Simulation summary

When monoclinic PtPdP₄ in P2₁/c, monoclinic is calculated with r2SCAN+rVV10, the theoretical density is 7.05 g/cm³, the E_compound − E_competing phases is 65 meV/atom and the cohesive energy Ec is 4.71 eV per atom.